Within r2SCAN with HSE06 band edges, $\mathrm{Va_{O}}$ in trigonal Li$_2$Pt(IO$_3$)$_6$ (P3) (Wyckoff 3d, x = 0.22, y = 0.12, z = 0.22) (remark: further charges may be stable) is found to have a number of unpaired electrons in the +2 charge state of 0.00, a number of unpaired electrons in the +1 charge state of 1 and a number of unpaired electrons in the 0 charge state of 0.00.
Within r2SCAN+rVV10 with HSE06 band edges, W on S's site in WS2 (P-6m2) (site 2h at 1/3 2/3 0.08) is found to have a number of unpaired electrons in the +1 charge state of 1 and a number of unpaired electrons in the 0 charge state of 2.
$\mathrm{N_{O}}$ in rhombohedral CaY$_2$ZrO$_6$ (R3) (9b (0.01, 0.37, 0.78)) was studied in r2SCAN with HSE06 band edges, where its number of unpaired electrons in the +3 charge state equals 0.00, its number of unpaired electrons in the +2 charge state equals 1, its number of unpaired electrons in the +1 charge state equals 0.00, its number of unpaired electrons in the 0 charge state equals 1 and its number of unpaired electrons in the -1 charge state equals 0.00.
$\mathrm{Sr_{K}}$ in β-K$_2$CO$_3$ (site at 0 0 0, multiplicity 4, Wyckoff letter a) was studied in r2SCAN with HSE06 band edges (remark: further charges may be stable), where its number of unpaired electrons in the +1 charge state equals 0.00 and its number of unpaired electrons in the 0 charge state equals 1.
$\mathrm{Va_{Ge}}$ in orthorhombic Sn$_3$GeO$_8$ (Immm) was studied in r2SCAN with HSE06 band edges (remark: further charges may be stable), where its number of unpaired electrons in the +1 charge state equals 1, its number of unpaired electrons in the 0 charge state equals 0.00, its number of unpaired electrons in the -2 charge state equals 2, its number of unpaired electrons in the -3 charge state equals 1 and its number of unpaired electrons in the -4 charge state equals 0.00.
Within r2SCAN+rVV10 with HSE06 band edges, $\mathrm{Pd_{i}}$ in monoclinic PdGeO$_4$ (C2/m) (remark: further charges may be stable) is found to have a number of unpaired electrons in the +4 charge state of 0.00, a number of unpaired electrons in the +3 charge state of 1, a number of unpaired electrons in the +2 charge state of 2 and a number of unpaired electrons in the +1 charge state of 1.
$\mathrm{O_{P}}$ in tetragonal BeSiP$_2$ (I$\bar{4}$2d) was studied in r2SCAN with HSE06 band edges, where its number of unpaired electrons in the +1 charge state equals 0.00, its number of unpaired electrons in the 0 charge state equals 1 and its number of unpaired electrons in the -1 charge state equals 0.00.
$\mathrm{N_{S}}$ in tetragonal LaPS$_4$ (I4$_1$/acd) (at (x, y, z) = (0.07, 0.0, 0.84), Wyckoff 32g) was studied in r2SCAN+rVV10 with HSE06 band edges, where its number of unpaired electrons in the +1 charge state equals 0.00, its number of unpaired electrons in the 0 charge state equals 1 and its number of unpaired electrons in the -1 charge state equals 0.00.
$\mathrm{Se_{Al}}$ in monoclinic Ag$_2$Al$_2$TeSe$_3$ (C2) was studied in r2SCAN+rVV10 with HSE06 band edges (remark: further charges may be stable), where its number of unpaired electrons in the +1 charge state equals 0.00, its number of unpaired electrons in the 0 charge state equals 1, its number of unpaired electrons in the -1 charge state equals 0.00 and its number of unpaired electrons in the -3 charge state equals 0.00.
Within r2SCAN with HSE06 band edges, $\mathrm{Va_{O}}$ in rhombohedral Ba$_3$In$_4$O$_9$ (R32) (9d site (0.46, 0, 0)) (remark: further charges may be stable; The perfect crystal gains by a distortion that a defect or a carrier set off in another calculation, so it is probably unstable at 0 K, and these numbers are for the undistorted form) is found to have a number of unpaired electrons in the +2 charge state of 0.00, a number of unpaired electrons in the +1 charge state of 1 and a number of unpaired electrons in the 0 charge state of 0.00.
Within r2SCAN+rVV10 with HSE06 band edges, $\mathrm{S_{i}}$ in monoclinic AcBi$_3$S$_6$ (P2$_1$/m) (remark: further charges may be stable) is found to have a number of unpaired electrons in the +4 charge state of 0.00, a number of unpaired electrons in the +3 charge state of 1, a number of unpaired electrons in the +2 charge state of 0.00, a number of unpaired electrons in the 0 charge state of 0.00 and a number of unpaired electrons in the -2 charge state of 0.00.
Within r2SCAN+rVV10 with HSE06 band edges, $\mathrm{Cr_{In}}$ in orthorhombic Ba$_2$InSbSe$_5$ (Cmc2$_1$) (remark: further charges may be stable; By its imaginary polar vibration the perfect crystal would distort at 0 K, and these numbers are for the undistorted form) is found to have a number of unpaired electrons in the +1 charge state of 2, a number of unpaired electrons in the 0 charge state of 3, a number of unpaired electrons in the -1 charge state of 4 and a number of unpaired electrons in the -2 charge state of 5.
Al on Si's site in BaSnSi3O9 (P-6c2) was studied in r2SCAN with HSE06 band edges (remark: further charges may be stable), where its number of unpaired electrons in the 0 charge state equals 1 and its number of unpaired electrons in the -1 charge state equals 0.00.
Interstitial Hf in Ba2Hf3O8 (C2/m) was studied in r2SCAN with HSE06 band edges (remark: further charges may be stable), where its number of unpaired electrons in the +4 charge state equals 0.00, its number of unpaired electrons in the +3 charge state equals 1 and its number of unpaired electrons in the +2 charge state equals 0.00.
Within r2SCAN with HSE06 band edges, $\mathrm{Va_{Na}}$ in burpalite (Na$_2$CaZrSi$_2$O$_7$F$_2$) (on the 4e position, fractional coordinates 0.11, 0.07, 0.12) (remark: further charges may be stable) is found to have a number of unpaired electrons in the 0 charge state of 1 and a number of unpaired electrons in the -1 charge state of 0.00.
Within r2SCAN with HSE06 band edges, Zn on Si's site in Zn2SiO4-III (Pnma) (remark: further charges may be stable) is found to have a number of unpaired electrons in the 0 charge state of 2, a number of unpaired electrons in the -1 charge state of 1 and a number of unpaired electrons in the -2 charge state of 0.00.